Calculated properties

Compound, Case, Theory, Remark, Heat of solution ΔH_sol at the solubility limit [eV], Volume change of the host lattice [Å³ per solute atom]
T1-Mo₅Si₃, dilute Sr impurity, r²SCAN, it replaces Mo, 4.23, 12.9